Hf5In4Zn [P4/mmm]; r2SCAN; absorption cross section per unit volume of a small sphere in water from 400 to 700 nm 14 μm²/μm³; absorption cross section per unit volume of a small sphere in water from 700 to 1350 nm 7.0 μm²/μm³
PdSn6Sr2 [P-3m1]; r2SCAN; density 6.80 g/cm3; E_compound − E_competing phases 46 meV atom⁻¹; energy of cohesion 3.51 eV/atom; density of states at the Fermi energy 0.37 per eV per atom
CaPb7Se8 [P4/mmm], far pair; HSE06 (remark: doubtful: it includes the strain energy of another functional's geometry); energy of the pair relative to the two isolated defects -0.035 eV
Hf4AuC3 [P63/mmc]; r2SCAN; C11 390 GPa; C12 103 GPa; C13 117 GPa; C33 300 GPa; C44 68.6 GPa
stibiocolumbite (NbO4Sb), substitutional Sn impurity at the Sb site; HSE06; (1-/1+) defect level above the top of the valence band 1.48 eV; (1-/1+) defect level below the bottom of the conduction band 2.25 eV
ordered Mg0.375Cd0.25Zn0.375O [Cm]; HSE06@PBE; theoretical Eg 2.06 eV
Li6O7Si2 [P-42_1m]; r2SCAN; NN Si–O separation 1.61 angstrom; NN Li–O separation 1.91 angstrom
MoFe4Cu [F-43m]; r2SCAN; lightness in the CIE L*a*b* color space 80; a* coordinate in CIELAB color space 1; b* (CIELAB color) -1; C* (CIELAB color) 2
C10H10Cl4N2Pt [C2/m]; evGW0@r2SCAN; theoretical Eg 3.16 eV
LaRuSb2 [P4/nmm], 121Sb Mössbauer spectrum; r2SCAN+rVV10; site-averaged isomer shift δIS (rel. to InSb) 0.26 mm/s
K6O2Te [P-31m]; SevenNet-l3i5 (machine-learned potential); elastic constant C44 9.07 GPa; Poisson's ratio (Hill) 0.327; aggregate compressional wave velocity VP 4.071 km s⁻¹; transverse elastic wave velocity in the polycrystal 2.064 km s⁻¹; ΘD (elastic) 214.6 K
CuIrS2 [P2_1/m]; r2SCAN (remark: doubtful); reciprocal of the direction-averaged inverse hole effective mass 0.790 m₀
Tl2U2HfTe6 [C2/m]; r2SCAN+rVV10; absolute local spin moment on U including SOC 2.54 μ_B; total spin moment M_spin with spin–orbit coupling (SOC) 5.78 μB per formula unit
ordered Mg0.6Zn0.4O [R-3m], pressure: 6 GPa; PBEsol; lowest zone-center optical phonon frequency (negative if imaginary) 99.52 cm⁻¹; lattice thermal conductivity at room temperature, averaged over x, y and z 12.74 W/m-K; phonon thermal conductivity perpendicular to the c-axis at room temperature 14.87 W/m-K; lattice thermal conductivity parallel to c (300 K) 8.496 W/m-K; isotopically pure lattice thermal conductivity κ_pure at room temperature, averaged over x, y and z 13.18 W/m-K
Al4Ca2Ga3Zn [P-4m2]; r2SCAN+SOC; E_f -0.37 eV/atom
distorted perovskite HfS3Sr, substitutional Co impurity at the Hf site; r2SCAN with HSE06 band edges; luminescence band width at room temperature for capture of an electron by the defect with charge -1 0.37 eV